Simulation summary

* AlCuCoTi in Pmmm: DFT-PBE theoretical band gap 0.00 eV
* B2 nickel monoaluminide: DFT (r2SCAN) formation energy -0.70 eV per atom; vs measured: formation enthalpy -118.4 kJ/mol